First-principles data

When scandium gallium aluminum nitride (ScGaAl₂N₄) (space group P4mm, no. 99) is calculated with PW91 (remark: doubtful), the electron band mass is 0.24 m0.
When cesium rubidium selenide (CsRbSe) (space group P4/nmm, no. 129) is calculated with r2SCAN+rVV10, the calculated density is 3.98 g/cc, the formation energy ΔEcp relative to the most competing phases is 34 meV per atom and the cohesive energy Ec is 2.71 eV/atom.
We ran DFT-r2SCAN on hafnium tantalum carbide (HfTa₃C₄) (space group Pm-3m, no. 221) and found that its shear modulus μ is 227.6 GPa and its Young's modulus of elasticity is 551 GPa.
We ran DFT (LDA) on potassium iodide (KI) (space group Fm-3m, no. 225) and found that its Poisson's ratio (Voigt–Reuss–Hill average) is 0.302, its polycrystalline longitudinal sound velocity is 2.732 km s⁻¹, its isotropic aggregate VS is 1.455 km s⁻¹ and its Debye temperature from elastic wave velocities is 142.1 K. In the lab, KI (Fm-3m) shows a Poisson's ratio of 0.29 (polycrystal, 298 K), a longitudinal speed of sound of 2.57 km/s (298 K), a transverse speed of sound of 1.387 km/s (rock salt, single crystal, 298 K, Hill average of single-crystal constants, ultrasonic pulse) and a Debye temperature of 132 K (rocksalt, calorimetric, low-temperature limit).
We ran DFT-HSE06 on KNa4Cl5 (space group R-3m) and found that its computed direct band gap is 6.49 eV.
We ran DFT-r2SCAN on Rb₂MoO₃(SeO₃) (space group Pnma, no. 62) and found that its net magnetization is 0.0 μ_B/atom.
We ran r2SCAN+rVV10 on potassium titanium oxide (K₂Ti₂O₅) (space group C2/m, no. 12) and found that its formation energy is -2.9 eV/atom.
We ran DFT-r2SCAN on Ti₄PbBi intermetallic (space group I4mm, no. 107) and found that its formation energy is -0.2 eV/atom.
We ran DFT-r2SCAN on NaAgTiF6 (space group P-31c) and found that its computed band gap is 2.9 eV.
We ran DFT-r2SCAN on BaGe₇P₁₂ (space group R-3, no. 148) and found that its formation energy is -0.2 eV/atom.
When ordered Ge₀.₅Si₀.₅O₂ (space group Cmmm, no. 65) (at 8 gigapascals) is calculated with DFT-PBE, the computed band gap is 3.1 eV.
When NaTa(BO₃)₂ (space group R-3, no. 148) is calculated with DFT-HSE06, the atomic volume is 11 Å³/atom.